First-principles data

When Ti6GaSn (P-6m2) is calculated with GGA-PBE, the cell volume V (Z = 1) is 138.1 Å³ and the volume per atom is 17.26 Å³.
When Al₉Si₂O₁₆(BO₃) (Cm) is calculated with r²SCAN, the cell volume V (Z = 2) is 654.1 Å³.
We ran r²SCAN on Cs₂TlMnCl₆ (Fm3̄m) and found that its volume of the unit cell (40 atoms) is 1222 Å³ and its volume per atom is 30.54 Å³.
We ran HSE06 on La₂InAl (P4/mmm) and found that its unit cell volume is 116.9 Å³, its number of atoms in the cell is 4 and its volume per atom is 29.22 Å³.
We ran GGA-PBEsol on BaAu₂SnS₂Se₂ (C2) and found that its unit cell volume is 427.9 Å³ and its number of formula units Z is 2.
When K₂SiF₆ (P3̄m1) is calculated with r2SCAN0, the conventional cell volume (Z = 1) is 117.9 Å³ and the volume per atom is 13.10 Å³.
When L10 NiPt (P4/mmm) is calculated with LDA, the unit cell volume (Z = 1) is 24.91 Å³ and the volume per atom is 12.46 Å³.
We ran PBE+D3 on Sb₂GaAl₂As₅ (Cm) and found that its volume of the conventional unit cell is 524.7 Å³, its number of formula units Z is 2 and its volume per atom is 26.24 Å³.